Computed values

monoclinic BiSc2O5 [P21/m, No. 11] by the learned potential PET-MAD, at its own relaxed structure and not DFT's -> volume after relaxation with a machine learning potential 14.47 Å³/atom, MLIP formation energy (MLIP-relaxed structures) -2.754 eV/atom, MLIP energy above competing phases (MLIP-relaxed structures) 80 meV/atom